First-principles data

[r2SCAN] TaPd3Zn2 (space group No. 123): unscreened plasma energy of free electrons = 5.51 eV, least unscreened plasma energy over polarisations = 5.45 eV, lowest plasmon = 12.26 eV, plasmonic quality −ε1/ε2 at 633 nm = 0.41, sunlight absorbed by an opaque piece = 36 %, daylight through a 10 nm film = 29 %
[r2SCAN] Ca2ScZn3 (space group No. 65): unscreened plasma energy of free electrons = 4.14 eV, least unscreened plasma energy over polarisations = 3.31 eV, lowest plasmon = 12.18 eV, plasmonic quality −ε1/ε2 at 633 nm = 0.29, sunlight absorbed by an opaque piece = 39 %, daylight through a 10 nm film = 36 %
[r2SCAN] SrPd2Al5 (space group No. 71): unscreened plasma energy of free electrons = 5.10 eV, least unscreened plasma energy over polarisations = 4.58 eV, lowest plasmon = 14.21 eV, plasmonic quality −ε1/ε2 at 633 nm = 0.21, sunlight absorbed by an opaque piece = 37 %, daylight through a 10 nm film = 25 %
[r2SCAN] La2Rh3Cu (space group No. 166): unscreened plasma energy of free electrons = 3.68 eV, lowest plasmon = 10.74 eV, plasmonic quality −ε1/ε2 at 633 nm = 0.11, sunlight absorbed by an opaque piece = 41 %, daylight through a 10 nm film = 21 %, width of hyperbolic range = 0.00 eV
[r2SCAN] CaPd2SiAs (space group I4mm): unscreened plasma energy of free electrons = 4.45 eV, least unscreened plasma energy over polarisations = 3.82 eV, lowest plasmon = 14.45 eV, plasmonic quality −ε1/ε2 at 633 nm = 0.11, sunlight absorbed by an opaque piece = 48 %, daylight through a 10 nm film = 40 %
[r2SCAN] NiPtZn2 (space group No. 139): unscreened plasma energy of free electrons = 6.79 eV, least unscreened plasma energy over polarisations = 5.88 eV, lowest plasmon = 13.46 eV, plasmonic quality −ε1/ε2 at 633 nm = 0.36, sunlight absorbed by an opaque piece = 35 %, daylight through a 10 nm film = 28 %
[r2SCAN+rVV10] Zr2GeSiTe2 (space group No. 115): unscreened plasma energy of free electrons = 3.26 eV, least unscreened plasma energy over polarisations = 1.33 eV, lowest plasmon = 17.83 eV, sunlight absorbed by an opaque piece = 55 %, daylight through a 10 nm film = 33 %, width of hyperbolic range = 0.13 eV
[r2SCAN+rVV10] NbPtTe5 (space group No. 63): unscreened plasma energy of free electrons = 3.03 eV, least unscreened plasma energy over polarisations = 0.94 eV, lowest plasmon = 18.08 eV, sunlight absorbed by an opaque piece = 52 %, daylight through a 10 nm film = 32 %, width of hyperbolic range = 0.41 eV
[r2SCAN] ZrPtZn2 (space group No. 63): unscreened plasma energy of free electrons = 4.06 eV, least unscreened plasma energy over polarisations = 3.73 eV, lowest plasmon = 14.86 eV, plasmonic quality −ε1/ε2 at 633 nm = 0.08, sunlight absorbed by an opaque piece = 39 %, daylight through a 10 nm film = 23 %
[r2SCAN] ScMgRhIn3 (space group No. 51): unscreened plasma energy of free electrons = 3.38 eV, least unscreened plasma energy over polarisations = 2.88 eV, lowest plasmon = 12.89 eV, plasmonic quality −ε1/ε2 at 633 nm = 0.04, sunlight absorbed by an opaque piece = 41 %, daylight through a 10 nm film = 17 %
[r2SCAN] LaAlGe (space group I41md): unscreened plasma energy of free electrons = 1.52 eV, least unscreened plasma energy over polarisations = 1.30 eV, lowest plasmon = 14.06 eV, sunlight absorbed by an opaque piece = 47 %, daylight through a 10 nm film = 32 %, width of hyperbolic range = 0.00 eV
[r2SCAN] Ca3Pd4Ge4 (space group No. 71): unscreened plasma energy of free electrons = 4.29 eV, least unscreened plasma energy over polarisations = 3.12 eV, lowest plasmon = 14.05 eV, plasmonic quality −ε1/ε2 at 633 nm = 0.76, sunlight absorbed by an opaque piece = 39 %